Formula & Theory & Elastic stiffness constant C44 [GPa] & Elastic stiffness constant C55 [GPa] & Elastic stiffness constant C66 [GPa] \\
\hline
orthorhombic magnesium germanium nitride & DFT (r2SCAN) & 99.3 & 77.6 & 106 \\